Calculated properties

| Crystal | Space group | Case | Theory | Surface energy [J/m²] |
|---|---|---|---|---|
| Rb2HgSnTe4 | I-42m | (110) surface | r2SCAN+rVV10 | 0.30 |
| Ba3PbMgUO9 | P4/nmm, no. 129 | (102) face | r2SCAN | 1.07 |
| BaCaPd4Si4 | Pmma | (103) surface | r2SCAN | 1.04 |
| MgCd2S3 | Cmc21, no. 36 | (310) face | r2SCAN | 0.49 |